Ca$_{3}$LuNP$_{2}$ (Immm, no. 71) was studied in r2SCAN, where its cell volume (14 atoms) equals 303.6 Å³.
Rh$_{2}$PdZn$_{4}$ (I4/mmm, no. 139) was studied in r2SCAN, where its volume of the conventional unit cell (14 atoms) equals 207.9 Å³ and its volume per atom equals 14.85 Å³.
Within r²SCAN+rVV10, RbSnBr$_{3}$ (Pna2$_{1}$, no. 33) is found to have a volume of the unit cell of 718.6 Å³ and a number of formula units Z of 4.
Within PBEsol, ZrNi$_{2}$ (Fd-3m, no. 227) is found to have a unit cell volume of 325.2 Å³ and a number of atoms in the cell of 24.